Nb5Ir4Zn (P4/mmm, tetragonal) by r²SCAN -> unscreened plasma energy of free electrons 6.22 eV, least unscreened plasma energy over polarisations 4.55 eV, lowest plasmon 13.67 eV, sunlight absorbed by an opaque piece 38 %, daylight through a 10 nm film 14 %, width of hyperbolic range 0.00 eV
Gd3CdAlS7 (P6_3, hexagonal), 600 K by r²SCAN -> lattice thermal conductivity within one 100 nm grain (a) 0.67 W/(m K), lattice thermal conductivity within one 100 nm grain (b) 0.67 W/(m K), lattice thermal conductivity within one 100 nm grain (c) 0.87 W/(m K)
Y3Co6Sn5 (Immm, orthorhombic) by r²SCAN -> states at the Fermi level 0.64 per eV per atom
Zr3NiPd2Zn3 (P-62m, hexagonal) by r²SCAN -> permittivity at 633 nm (ε1) -2.2, permittivity at 633 nm (ε2) 26
Hf4CN (Imma, orthorhombic) by r²SCAN -> mean Bader basin volume (Hf) 17.2 Å³, mean Bader basin volume (C) 14.2 Å³, mean Bader basin volume (N) 12.0 Å³
YScAu4 (P4/mmm, tetragonal) by r²SCAN -> phonon-limited resistivity at 300 K 12 μΩ cm
α-silicon nitride, substitutional B on the N site, on the 2a site, fractional coordinates 0, 0, 0.29 by HSE06 -> transition level above valence band (+1/0) 0.53 eV, transition level below conduction band (+1/0) 5.60 eV, transition level above valence band (0/-1) 4.03 eV, transition level below conduction band (0/-1) 2.10 eV, transition level above valence band (-1/-2) 4.88 eV, transition level below conduction band (-1/-2) 1.26 eV
TiFeSi (Amm2) by r²SCAN -> states at the Fermi level 0.45 per eV per atom
Ba3Zr2Se7 (I4/mmm), (101) surface, ending in half a plane of Ba over Se, from the bulk band edges by r2SCAN+rVV10 -> surface electron affinity 3.9 eV
Mo3Co3Al2 (R32) by MACE-MPA-0 (machine-learned potential) -> elastic constant C44 57.11 GPa, Poisson's ratio (Hill average) 0.384, longitudinal speed of sound in a polycrystal 5.880 km/s, transverse speed of sound in a polycrystal 2.555 km/s, elastic Debye temperature 363.0 K
K2Mn3Cl8 (C2/m, monoclinic) by r2SCAN+U+rVV10 -> vibrational free energy (50 K) 27 meV/atom, vibrational free energy (100 K) 22 meV/atom, vibrational free energy (200 K) 1 meV/atom, vibrational free energy (298 K) -32 meV/atom, vibrational free energy (600 K) -176 meV/atom, vibrational free energy (1000 K) -427 meV/atom
Ti5NbRh2 (P-4m2, tetragonal) by r2SCAN-L -> volume 16 Å³/atom